[PBEsol+DMFT] TiTaCr (No. 74): linear specific heat coefficient γ = 7.770 mJ/(mol K²)
[PBEsol+DMFT] Cr3Si-type Mo3Sn, -1.6% biaxial strain in the (110) plane: linear specific heat coefficient γ = 6.344 mJ/(mol K²)
[r2SCAN+U] CoMnWO6 (P-31c): constant-volume heat capacity at 50 K = 19.8 J/(mol K), constant-volume heat capacity at 100 K = 58.5 J/(mol K), constant-volume heat capacity at 200 K = 124.2 J/(mol K), constant-volume heat capacity at 298 K = 162.9 J/(mol K), constant-volume heat capacity at 600 K = 205.2 J/(mol K), constant-volume heat capacity at 1000 K = 216.9 J/(mol K)
[PET-OMat, harmonic, at constant volume, on a structure that the potential relaxed and DFT didn't] Ni2TiSiO6 (P21/c): harmonic vibrational heat capacity at T = 298 K using a machine-learning force field (MLFF) = 181 J/(mol K)
[r2SCAN meta-GGA] Cu2Au5Al (Pbam): distance to the convex hull = 11 meV/atom, cohesive energy (E_coh) = 3.71 eV per atom, total density of states (TDOS) at E_F = 0.28 per eV per atom, bare Sommerfeld coefficient = 5.36 mJ/(mol K²), D_calc = 15.11 g/cc, heat of formation with spin-orbit effects included = -0.164 eV per atom
[PBEsol+DMFT] NiGeSe2 (No. 129): linear specific heat coefficient γ = 4.832 mJ/(mol K²)
[r2SCAN+rVV10] AlPS4 (I222): lattice vibrational entropy at 50 K = 22.8 J/(mol K), lattice vibrational entropy at 100 K = 55.8 J/(mol K), lattice vibrational entropy at 200 K = 113.4 J/(mol K), lattice vibrational entropy at 298 K = 158.4 J/(mol K), lattice vibrational entropy at 600 K = 252.0 J/(mol K), lattice vibrational entropy at 1000 K = 325.8 J/(mol K)
[r2SCAN meta-GGA] CaCo2P2 (No. 139): distance to the convex hull = 0.0 meV/atom, cohesive energy (E_coh) = 4.52 eV per atom, total density of states (TDOS) at E_F = 0.44 per eV per atom, bare Sommerfeld coefficient = 5.15 mJ/(mol K²), D_calc = 5.20 g/cc